Within r2SCAN+rVV10, harmonic, Ca2Sb2O7 (Imma) is found to have an edge wavenumber ratio ν_high/ν_low for the first gap in the r2SCAN lattice vibration spectrum (1 in the absence of a gap) of 1.03, a vibrational zero-point energy at the r²SCAN level of 68.8 meV per atom and a vibrational entropy S_vib at 298 K (r2SCAN) of 207 J/(mol K).

Within r2SCAN, V2MoNi (#123) is found to have an energy above the hull (EAH) of 79 meV per atom, an energy of cohesion of 5.00 eV/atom, an electronic DOS g(EF) of 0.71 per eV per atom, a bare Sommerfeld coefficient of 6.68 mJ/(mol K²) and a mass density of 8.04 g/cm³.

Pt3Si (C2/m) was studied in r2SCAN, where its heat capacity Cv at 50 K equals 37.6 J/(mol K), its heat capacity Cv at 100 K equals 66.4 J/(mol K), its heat capacity Cv at 200 K equals 87.2 J/(mol K), its heat capacity Cv at 298 K equals 93.6 J/(mol K), its heat capacity Cv at 600 K equals 98.0 J/(mol K) and its heat capacity Cv at 1000 K equals 99.2 J/(mol K).

Within PBEsol+DMFT, TaNbN2 (#26) is found to have a γel of 2.320 mJ/(mol K²).

Ni6Pt5Ge (#71) was studied in r2SCAN, where its energy above the hull (EAH) equals 37 meV per atom, its energy of cohesion equals 5.16 eV/atom, its electronic DOS g(EF) equals 1.11 per eV per atom, its bare Sommerfeld coefficient equals 31.4 mJ/(mol K²), its mass density equals 14.94 g/cm³ and its formation energy per atom including spin-orbit coupling equals -0.141 eV/atom.

Within r2SCAN, Sc4AuAsTe2 (P2/m) is found to have an energy above the hull (EAH) of 96 meV per atom, an energy of cohesion of 4.60 eV/atom, an electronic DOS g(EF) of 0.65 per eV per atom, a bare Sommerfeld coefficient of 12.24 mJ/(mol K²), a mass density of 6.27 g/cm³ and a formation energy per atom including spin-orbit coupling of -1.243 eV/atom.

amorphous As34Se32S34 was studied in r2SCAN+rVV10 (remark: a learned potential made the glass), where its vibrational entropy (300 K) equals 4.56 k_B per atom and its E_ZPE equals 32.1 meV per atom.

Within r2SCAN, amorphous W74B26 (remark: a learned potential made the glass) is found to have a vibrational entropy (300 K) of 3.57 k_B per atom and an E_ZPE of 45.8 meV per atom.

Within r2SCAN+rVV10, KPb4S5 (#12) is found to have an energy above the hull (EAH) of 26 meV per atom, an energy of cohesion of 3.61 eV/atom, an electronic DOS g(EF) of 0.47 per eV per atom, a bare Sommerfeld coefficient of 11.0 mJ/(mol K²), a mass density of 6.54 g/cm³ and a formation energy per atom including spin-orbit coupling of -0.646 eV/atom.

ZrTaSn (P4/nmm) was studied in r2SCAN, where its energy above the hull (EAH) equals 41 meV per atom, its energy of cohesion equals 6.02 eV/atom, its electronic DOS g(EF) equals 0.45 per eV per atom, its bare Sommerfeld coefficient equals 3.21 mJ/(mol K²), its mass density equals 10.24 g/cm³ and its formation energy per atom including spin-orbit coupling equals -0.386 eV/atom.

Within PBEsol+DMFT, HfCoSi (#62) is found to have a γel of 5.919 mJ/(mol K²).

Zr3Fe4As4 (#6) was studied in r2SCAN, where its energy above the hull (EAH) equals 104 meV per atom, its energy of cohesion equals 4.94 eV/atom, its electronic DOS g(EF) equals 0.29 per eV per atom, its bare Sommerfeld coefficient equals 7.5 mJ/(mol K²) and its mass density equals 7.11 g/cm³.

Within r2SCAN, BaYMg4 (F-43m) is found to have an energy above the hull (EAH) of 53 meV per atom, an energy of cohesion of 2.22 eV/atom, an electronic DOS g(EF) of 0.66 per eV per atom, a bare Sommerfeld coefficient of 9.36 mJ/(mol K²) and a mass density of 3.04 g/cm³.

Within r2SCAN+U+rVV10, double perovskite cesium sodium iron chloride (Cs2NaFeCl6) (#225) is found to have a S_vib at 50 K of 64 J/(mol K), a S_vib at 100 K of 162 J/(mol K), a S_vib at 200 K of 304 J/(mol K), a S_vib at 298 K of 397 J/(mol K), a S_vib at 600 K of 567 J/(mol K) and a S_vib at 1000 K of 694 J/(mol K).

PtInGe (#166) was studied in r2SCAN, where its energy above the hull (EAH) equals 38 meV per atom, its energy of cohesion equals 4.42 eV/atom, its electronic DOS g(EF) equals 0.33 per eV per atom, its bare Sommerfeld coefficient equals 2.31 mJ/(mol K²), its mass density equals 10.62 g/cm³ and its formation energy per atom including spin-orbit coupling equals -0.422 eV/atom.

Ti4V9 (#166) was studied in r2SCAN, where its energy above the hull (EAH) equals 127 meV per atom, its energy of cohesion equals 4.56 eV/atom, its electronic DOS g(EF) equals 1.01 per eV per atom, its bare Sommerfeld coefficient equals 30.8 mJ/(mol K²) and its mass density equals 5.68 g/cm³.

Ta2Cr2C3 (#166) (double counting: fixed, bands: r2scan, kelvin: 600) was studied in r2SCAN+DMFT at 600 K with a fixed double counting, where its magnetic-ion share of the DMFT DOS at the gap edge where that share is smaller (0 if gapless or if a wide band sets the gap) equals 0.00 % and its electronic heat capacity coefficient by DMFT equals 13.3 mJ/(mol K²).

La8PtP3Te4 (#166) was studied in r2SCAN+rVV10, where its energy above the hull (EAH) equals 32 meV per atom, its energy of cohesion equals 5.58 eV/atom, its electronic DOS g(EF) equals 0.43 per eV per atom, its bare Sommerfeld coefficient equals 16.3 mJ/(mol K²), its mass density equals 6.46 g/cm³ and its formation energy per atom including spin-orbit coupling equals -1.784 eV/atom.

Ca2Ag2In (Immm) was studied in r2SCAN, where its energy above the hull (EAH) equals 0.0 meV per atom, its energy of cohesion equals 2.88 eV/atom, its electronic DOS g(EF) equals 0.42 per eV per atom, its bare Sommerfeld coefficient equals 4.90 mJ/(mol K²) and its mass density equals 5.41 g/cm³.

Within PBEsol+DMFT, Cr8BC3 (#5) is found to have a γel of 27.70 mJ/(mol K²).

Within PBEsol+DMFT, NiPtZn6 (#123) (1 + 1 superlattice) is found to have a γel of 5.304 mJ/(mol K²).

Hg4OF6 (#186) was studied in r2SCAN, where its heat capacity Cv at 50 K equals 94 J/(mol K), its heat capacity Cv at 100 K equals 166 J/(mol K), its heat capacity Cv at 200 K equals 228 J/(mol K), its heat capacity Cv at 298 K equals 250 J/(mol K), its heat capacity Cv at 600 K equals 267 J/(mol K) and its heat capacity Cv at 1000 K equals 272 J/(mol K).

Within r2SCAN, Sc4MgIr5 (#123) is found to have an energy above the hull (EAH) of 4 meV per atom, an energy of cohesion of 6.34 eV/atom, an electronic DOS g(EF) of 0.22 per eV per atom, a bare Sommerfeld coefficient of 5.2 mJ/(mol K²), a mass density of 11.96 g/cm³ and a formation energy per atom including spin-orbit coupling of -0.973 eV/atom.

CaAuGa (#44) was studied in r2SCAN, where its energy above the hull (EAH) equals 0.0 meV per atom, its energy of cohesion equals 3.56 eV/atom, its electronic DOS g(EF) equals 0.46 per eV per atom, its bare Sommerfeld coefficient equals 3.27 mJ/(mol K²), its mass density equals 7.95 g/cm³ and its formation energy per atom including spin-orbit coupling equals -0.792 eV/atom.